orthorhombic AlInN₂ (010) [wurtzite (10-10)] deposited on 4H SiC (11-20)
functional: r²SCAN+rVV10
work of interfacial separation: 2.75 J m-2
minimum interfacial distance: 1.59 angstrom
interfacial dipole: -0.89 eV

P-4m2 InGaP2(100) [zincblende (110)] on Pnma YScO3(001)
functional: r²SCAN+rVV10
work of interfacial separation: 1.51 J m-2
minimum interfacial distance: 1.92 angstrom
interfacial dipole: 1.40 eV

HfTe₂ (2L)
functional: r²SCAN+rVV10
remark: this method failed a lab check: work of separation
interlayer separation energy: 0.309 J m-2

hexagonal TiB₂ (10-11) deposited on cubic In₂O₃ (110)
functional: r²SCAN+rVV10
remark: this method failed a lab check: work of separation
work of interfacial separation: 2.51 J m-2